SnAlSr₂Se₅ in Cmc2₁, no. 36 was studied in r2SCAN+rVV10, where its DOS(EF) (with SOC) equals 0.28 per eV per atom. Within r2SCAN, Ti₃Hf₃GeSi₂ in P-62m, no. 189 is found to have a DOS(EF) (with SOC) of 0.46 per eV per atom. TlMnIn4S8 in R3m was studied in r2SCAN, where its DOS(EF) (with SOC) equals 0.17 per eV per atom. Sn₄Ce₃Li₄ in Immm, no. 71 was studied in r2SCAN, where its DOS(EF) (with SOC) equals 0.33 per eV per atom. PtPd₆Rh in P4/mmm, no. 123 was studied in r2SCAN, where its DOS(EF) (with SOC) equals 1.28 per eV per atom. Within r2SCAN, CuPdLaSb₂ in P4/nmm, no. 129 is found to have a DOS(EF) (with SOC) of 0.47 per eV per atom. Zr₂HfYN₄ in R3m, no. 160 was studied in r2SCAN, where its DOS(EF) (with SOC) equals 0.29 per eV per atom and its cohesive energy with SOC equals 7.00 eV/atom. Within r2SCAN, Al₄Pt₄Pd₅ in I4/m, no. 87 is found to have a DOS(EF) (with SOC) of 0.37 per eV per atom. Within r2SCAN, AlPtNb₂ in P4/mmm, no. 123 is found to have a DOS(EF) (with SOC) of 0.66 per eV per atom and a cohesive energy with SOC of 5.94 eV/atom. Within r2SCAN, Sc₃PTe in P2₁/m, no. 11 is found to have a DOS(EF) (with SOC) of 0.53 per eV per atom. Li3MgHg2 in P-3m1 was studied in r2SCAN, where its DOS(EF) (with SOC) equals 0.30 per eV per atom. RhMnTiHf in P4mm, no. 99 was studied in r2SCAN, where its DOS(EF) (with SOC) equals 0.19 per eV per atom and its cohesive energy with SOC equals 5.33 eV/atom. Within r2SCAN+rVV10, ThAlI in P-3m1, no. 164 is found to have a DOS(EF) (with SOC) of 0.38 per eV per atom. Pt₁₃Fe₃ in Amm2, no. 38 was studied in r2SCAN, where its DOS(EF) (with SOC) equals 0.81 per eV per atom and its cohesive energy with SOC equals 5.18 eV/atom. Within r2SCAN, NbTaTi in P3m1, no. 156 is found to have a DOS(EF) (with SOC) of 1.24 per eV per atom and a cohesive energy with SOC of 6.14 eV/atom. Within r2SCAN, GaPt₉Ti₂ in P4/mmm, no. 123 is found to have a DOS(EF) (with SOC) of 0.37 per eV per atom. Within r2SCAN+rVV10, AgSb₃Te₄ in I4/mmm, no. 139 is found to have a DOS(EF) (with SOC) of 0.50 per eV per atom. Bi₂PtPdBa in P2₁/m, no. 11 was studied in r2SCAN+rVV10, where its DOS(EF) (with SOC) equals 0.49 per eV per atom. PtNi₃ in I4/mmm, no. 139 was studied in r2SCAN, where its DOS(EF) (with SOC) equals 1.18 per eV per atom and its cohesive energy with SOC equals 4.80 eV/atom. Hg₃YCs₂F₁₂ in R-3m, no. 166 was studied in r2SCAN, where its DOS(EF) (with SOC) equals 0.19 per eV per atom. Within r2SCAN, ZrAu6Zn5 in Cmmm is found to have a DOS(EF) (with SOC) of 0.29 per eV per atom. Within r2SCAN, W₂Sc in P6₃/mmc, no. 194 is found to have a DOS(EF) (with SOC) of 1.09 per eV per atom and a cohesive energy with SOC of 6.29 eV/atom. Sb₄Se₃ in R-3m, no. 166 was studied in r2SCAN+rVV10, where its DOS(EF) (with SOC) equals 0.019 per eV per atom. Within r2SCAN, Ir₂NiLa₄ in C2/m, no. 12 is found to have a DOS(EF) (with SOC) of 0.82 per eV per atom and a cohesive energy with SOC of 5.25 eV/atom.